{"formula": "B1 Pd6", "sg": "C2/c", "xc": "N12", "average DOS within approximately ±0.4 eV of the Fermi level [states/eV per atom]": 0.975}
{"formula": "In1 La1 S3", "sg": "Pnma", "case": "In vacancy", "xc": "r2SCAN with HSE06 band edges", "remark": "further charges may be stable", "ε(1+/1-) − E_v [eV]": 0.85, "E_c − ε(1+/1-) [eV]": 0.94, "ε(1-/3-) − E_v [eV]": 1.23, "E_c − ε(1-/3-) [eV]": 0.56}
{"formula": "HP2-silicon(IV) sulfide", "case": "interstitial Si", "xc": "r2SCAN with HSE06 band edges", "ZPL for capture of a valence-band hole (initial charge state -1) [eV]": 2.94, "Franck–Condon shift for hole capture at charge -1 [eV]": 0.82, "average phonon energy ⟨ħω⟩ for hole trapping at a defect of charge -1 [meV]": 32, "classical activation barrier to radiationless hole capture at a centre of charge -1 [eV]": 1.36, "luminescence peak if a centre of charge -1 captures a hole radiatively [eV]": 2.12, "full width at half maximum of the emission band at 300 K for hole capture at charge -1 [eV]": 0.51}
{"formula": "disilicon dinitride oxide", "sg": "Cmc2_1", "xc": "DFT (r2SCAN)", "b-axis hole effective mass [mₑ]": 2.2, "hole mass along the a-axis [mₑ]": 2.6, "hole mass parallel to the c-axis [mₑ]": 5.7}
{"formula": "S1 Te2 Zn3", "sg": "P3m1", "xc": "DFT (r2SCAN)", "m_h* (harmonic average over directions) [mₑ]": 0.313}
{"formula": "SnB4O7", "sg": "Pmn21", "case": "at 300 K", "xc": "DFT (r2SCAN)", "cubic anharmonicity of the forces at classical thermal amplitudes as a percentage of the harmonic term": 10, "percent 4-phonon contribution to τ⁻¹ of heat-carrying phonons": 7, "100 × κ_C/(κ_P + κ_C)": 7}
{"formula": "Tl3Sc(BO3)2", "sg": "P-3m1", "xc": "hybrid DFT (HSE06)", "calculated minimum vertical gap between the valence and conduction bands [eV]": 3.45, "bandgap calculated with spin–orbit coupling (SOC) [eV]": 3.18, "calculated lowest direct bandgap including spin-orbit interaction [eV]": 3.29}
{"formula": "Cr1 V1 W2", "sg": "P4/mmm", "xc": "DFT (r2SCAN)", "density of states at the Fermi level [per eV per atom]": 0.39}
{"formula": "V6Ga2C", "sg": "I4/mmm", "case": "+1.5% biaxial strain in the (100) plane, other dimensions held", "xc": "BEEF-vdW", "average DOS within approximately ±0.2 eV of the Fermi level [states/eV per atom]": 0.855}
{"formula": "NZP-type CdZr4(PO4)6", "case": "n-type conduction", "xc": "HSE06 + SOC", "remark": "The electrons are so heavy that they may hop rather than move in bands, which the calculation assumes", "Seebeck coefficient at 600 K and a carrier concentration of 1e+18 cm⁻³ [uV/K]": -725, "Seebeck coefficient at 600 K and a carrier concentration of 1e+19 cm⁻³ [uV/K]": -527, "Seebeck coefficient at 600 K and a carrier concentration of 1e+20 cm⁻³ [uV/K]": -327, "Seebeck coefficient at 600 K and a carrier concentration of 1e+21 cm⁻³ [uV/K]": -109}
{"formula": "Al1 Gd3 Mn1 S7", "sg": "P6_3", "case": "(10-10)-oriented surface, terminated by a half-occupied layer of Mn over 2 S", "xc": "DFT (r2SCAN)", "surface energy [J m⁻²]": 0.7}
{"formula": "Se1 Te1 Zn2", "sg": "I-42d", "case": "holes", "xc": "HSE06 + SOC", "(S²σ/τ)_max at T = 300 K [×10¹⁰ W/(m K² s)]": 6.2, "(S²σ/τ)_max at T = 600 K [×10¹⁰ W/(m K² s)]": 19, "(S²σ/τ)_max at T = 900 K [×10¹⁰ W/(m K² s)]": 36}
{"formula": "Zr5NbAu2", "sg": "P-4m2", "xc": "DFT (r2SCAN)", "average volume per atom [Å³ per atom]": 20}
{"formula": "BiInS3", "sg": "Cmc21", "xc": "rVV10", "average volume per atom [Å³ per atom]": 28}
{"formula": "defect stannite ZnGa2Se4", "sg": "I-42m", "xc": "DFT-PBEsol", "softest optical mode frequency at q = 0 (negative if unstable) [1/cm]": 77.19, "κ_l,avg (300 K) [W m-1 K-1]": 7.789, "κ_lat ⊥ c at 300 K [W m-1 K-1]": 8.399, "lattice thermal conductivity κ_L along c at 300 K [W m-1 K-1]": 6.569, "directionally averaged lattice thermal conductivity at 300 K without isotope scattering [W m-1 K-1]": 8.027}
{"formula": "Hf1 S4 Sr2", "sg": "I-42d", "case": "(110)-oriented surface", "xc": "r2SCAN+rVV10", "surface energy [J m⁻²]": 0.4}
{"formula": "Rb4NaCu3F12", "sg": "I4/mmm", "xc": "r2SCAN shifted to the HSE06 gap", "lowest photon energy with direct absorption coefficient α_dir ≥ 10 μm⁻¹ [eV]": 1.64, "absorption coefficient at 589 nm from direct transitions [per μm]": 39, "ideal solar cell efficiency η (thickness L = 0.5 μm, direct absorption) [%]": 30.2}
{"formula": "Pnma TiSi (110)/Pnma Sr3SiO (100) stack", "xc": "r2SCAN+rVV10 with HSE06 band edges", "remark": "this method failed a lab check: a barrier's change between two metals on one substrate", "n-type SBH [eV]": 0.736, "p-type SBH [eV]": -0.0533}
{"formula": "Ba1 Pt1 Sc1", "sg": "P4/nmm", "xc": "r2SCAN+rVV10", "absorptive part of the interband relative permittivity at 3 eV": 4.3, "absorptive part of the interband relative permittivity at 5 eV": 7.4}
{"formula": "N3 P1 Ti1", "sg": "C2/c", "xc": "DFT (r2SCAN)", "effective mass of holes at 20° to the c-axis [mₑ]": 0.73, "b-axis hole effective mass [mₑ]": 1.2, "m_h at 20° to the (100) plane normal [mₑ]": 1.9}
{"formula": "Ag2 Ge1 Hg1 S3 Se1", "sg": "Pc", "xc": "hybrid DFT (HSE06)", "calculated band gap [eV]": 1.4}
{"formula": "Pd3P/Si (110) Schottky junction", "xc": "DFT (r2SCAN)", "interface energy E_int [J m⁻²]": -0.20}
{"formula": "La3Rh2Pt", "sg": "P6322", "xc": "DFT (r2SCAN)", "magnetic moment [μ_B/atom]": 0.0}
{"formula": "Cu1 Hf4 Zr1", "sg": "P4/mmm", "xc": "DFT (r2SCAN)", "ρλ product along the least favorable axis [×10⁻¹⁶ Ω m²]": 20.3}